We ran r²SCAN+rVV10 on Si₃₃Ge₃₂Te₃₅ glass (remark: a learned potential made the glass) and found that its average Born effective charge of Ge is 0.79 e, its average Born effective charge of Si is 0.65 e and its average Born effective charge of Te is -1.37 e.
We ran r2SCAN on KYb(NH₂)₄ (C2/c) and found that its net magnetic moment μ is 0.07 Bohr magnetons per atom.
We ran r2SCAN on Sr6HoSc(BO3)6 (R-3) (at 300 K) and found that its median MFP of heat-carrying phonons is 17 nm, its thermal-conductivity-weighted median phonon group velocity is 2.8 km/s and its median lifetime of heat-carrying phonons is 4.5 ps.
When Cs₃Cu₂CdCl₉ (P-3m1) is calculated with HSE06, the maximum absolute site-projected moment within Cu spheres is 0.69 μB.
We ran r2SCAN on Y₂ScMg₆ (P6/mmm) and found that its plasma energy ħω_p is 4.13 eV, its root-mean-square Fermi velocity is 4.36 ×10⁵ m/s, its resistivity–mean free path product (ρλ) is 14.0 ×10⁻¹⁶ Ω m², its ħω_p,min is 3.58 eV, its highest plasma frequency ωp in any direction is 5.07 eV and its ρλ along the most favorable axis is 8.97 ×10⁻¹⁶ Ω m².
When the point defect F_Te in InTe (R3m) (site 3a at 0 0 0.49) is calculated with r²SCAN+rVV10 with HSE06 band edges, the 300 K emission peak width (FWHM) for capture of a CBM electron by the +1 charge state is 0.28 eV.
We ran r2SCAN on Gd2W2O9 (P21/c) and found that its first-order pressure coefficient of the electronic gap is 15.5 meV/GPa, its calculated band-gap deformation potential dE_g/d ln V is -2.03 eV, its calculated direct band gap deformation potential ∂Eg,dir/∂ln V is -2.08 eV, its relative change in magnetic moment per unit volumetric strain, (dM/M)/(dV/V) is 0.01 and its bulk modulus under hydrostatic loading is 131 GPa.
When FeRh₄PdGa₂ (P4/mmm) is calculated with r²SCAN + SOC, the spin part of the magnetisation is 0.61 T.
We ran r²SCAN+rVV10 on La₃GeSe₂ (Immm) and found that its bulk modulus is 69 GPa.
We ran HSE06 on KAgC₂ (P4/mmm) (-1.5% biaxial strain in the (110) plane) and found that its lowest optical-branch frequency at the BZ center (negative for an imaginary mode) is 66.83 1/cm.
When SNAS (Sr₃Al₃NbSi₂O₁₄) is calculated with r2SCAN (remark: without LO-TO splitting), the highest optical phonon frequency at Γ is 1000 1/cm.
We ran r2SCAN on ScHfSi₂ (Amm2) and found that its cell volume per atom is 17.4 Å^3/atom.
When Sr₃In₂Si₂ (Immm) is calculated with r2SCAN, the strontium 4d density of states at the Fermi energy per eV per strontium atom is 0.31, the indium 5s density of states at the Fermi energy per eV per indium atom is 0.032, the indium 5p density of states at the Fermi energy per eV per indium atom is 0.21 and the silicon 3p density of states at the Fermi energy per eV per silicon atom is 0.16.
We ran r2SCAN on the DyAu₃Al₇ (10-11) surface (R-3c) (top layer Al, then AuAl) and found that its mean surface energy γ is 1.35 J m-2 and its mean surface stress (fxx + fyy)/2 (tension positive) is 0.4 N/m.
We ran r2SCAN on SrMnSbO₆ (P312) and found that its Curie point Tc is 230 K, its mean-field transition temperature TMF is 317 K, its Curie–Weiss θ is 317 K and its energy span of the magnon dispersion is 123 meV.
We ran r²SCAN+U on TaVMoO₆ (P-31c) and found that its V quadrupolar coupling constant CQ (absolute value) is 9.69 MHz, its V NQR frequency ν_NQR (highest line) is 2.08 MHz, its electric field gradient Vzz at Mo is 14.3 ×10²¹ V/m², its ηQ(Mo) is 0.00, its Mo quadrupolar coupling constant CQ (absolute value) is 7.61 MHz and its Mo NQR frequency ν_NQR (highest line) is 2.28 MHz.